First-principles data

cubic hafnium indium nitride (Hf3InN) in Pm-3m / r²SCAN+rVV10 / cell volume V (5 atoms): 87.45 Å³ / volume per atom: 17.49 Å³
Mg6Y6Rh2Ag2ZnAu in P-6 / r2SCAN meta-GGA / cell volume V: 401.8 Å³ / number of formula units Z: 1
tetragonal intermetallic Ta3Co4Al in P4/mmm / MACE-MPA-0 (machine-learned potential) / unit cell volume (Z = 1): 108.8 Å³ / volume per atom: 13.61 Å³
tetragonal GeBiInS4 in I-4m2 / DFT (PBEsol) / cell volume: 317.5 Å³ / number of formula units Z: 2
monoclinic magnesium lead zinc sulfide (Mg2Pb2Zn3S7) in Cm / DFT (PBEsol) / unit-cell volume: 652.0 Å³ / number of atoms in the cell: 28
tetragonal intermetallic Au2CuAl in I-4m2 / DFT-LDA / unit cell volume (Z = 2): 117.1 Å³ / volume per atom: 14.64 Å³
trigonal Pb2SiGe3 in P3m1 / HSE03 / unit cell volume: 169.2 Å³ / number of formula units Z: 1
rhombohedral zinc indium nitride (Zn2InN) in R-3m / DFT (PBEsol) / conventional cell volume (hexagonal axes, 12 atoms): 176.8 Å³ / volume per atom: 14.73 Å³
orthorhombic potassium gallium fluoride (KGa2F7) in Cmmm / DFT (PBEsol) / conventional cell volume (20 atoms): 245.3 Å³
monoclinic rubidium magnesium titanium oxide (Rb2MgTiO4) in Cc / r2SCAN meta-GGA / volume of the conventional unit cell (32 atoms): 555.2 Å³
monoclinic titanium vanadium antimonide (TiVSb4) in P2/m / r2SCAN meta-GGA / cell volume: 147.5 Å³ / number of atoms in the cell: 6 / volume per atom: 24.59 Å³
tetragonal intermetallic V5W4Zn in P4/mmm / r2SCAN meta-GGA / unit cell volume (Z = 1): 143.2 Å³
BaSrAsI in R3m / r2SCAN meta-GGA / unit cell volume (hexagonal axes): 469.7 Å³ / number of atoms in the cell: 12 / volume per atom: 39.14 Å³
BaTaOsP2 in I-4m2 / r2SCAN meta-GGA / conventional cell volume (Z = 2): 210.4 Å³
tetragonal intermetallic CeIr2Sn2 in P4/nmm / SevenNet-0 (machine-learned potential) / unit cell volume: 218.0 Å³ / number of formula units Z: 2
rhombohedral intermetallic Cs2K2ZnBi2 in R-3m / rVV10 / unit-cell volume (hexagonal axes, Z = 3): 1012 Å³ / volume per atom: 48.19 Å³
trigonal Bi2STeF2 in P3m1 / DFT-LDA / unit cell volume (Z = 1): 139.0 Å³
tetragonal lanthanum yttrium titanium oxide (LaYTi2O6) in P4/mmm / DFT (PBEsol) / cell volume V: 116.2 Å³ / number of formula units Z: 1
cubic Rb4ClBr3 in Pm-3m / PET-MAD-S 1.6 (machine-learned potential) / cell volume V: 323.3 Å³ / number of formula units Z: 1
orthorhombic rubidium antimonide (RbSb) in P212121 / DFT (PBEsol) / conventional cell volume (16 atoms): 669.3 Å³ / volume per atom: 41.83 Å³
baddeleyite (zirconia) / r²SCAN+D3(BJ)-ATM / conventional cell volume: 140.7 Å³ / number of formula units Z: 4
monoclinic Hg3In3As2PSe3 in Cm / HSEsol / unit cell volume: 658.1 Å³ / number of formula units Z: 2 / volume per atom: 27.42 Å³
orthorhombic SbAsOS2 in Cmc21 / BEEF-vdW (remark: doubtful: it relaxed to a cell whose proportions differ from the given one's by over 8%) / unit cell volume: 472.1 Å³ / number of atoms in the cell: 20
tetragonal intermetallic CaRh2Sn7 in I4/mmm / r2SCAN meta-GGA / unit cell volume: 466.4 Å³ / number of formula units Z: 2